Simulation summary

MnNb2Ti3 (#11) by DFT (r2SCAN) => net magnetization 0.06 μ_B/atom
Pb2PoS (#166) by r2SCAN+rVV10 => effective mass of electrons 0.14 mₑ
C16H12I2 (R-3m) by r2SCAN+rVV10 => in-plane electron effective mass m*_ab 2.3 mₑ, electron effective mass m_e* along the c direction 0.74 mₑ
CsOH·2H2O (#29), Pr at the Cs position by DD-RSH-CAM (remark: further charges may be stable; 4f levels left out) => (+1/+2) CTL above the VBM 7.44 eV, (+1/+2) CTL below the CBM 1.98 eV, (0/+1) CTL above the VBM 7.60 eV, (0/+1) CTL below the CBM 1.82 eV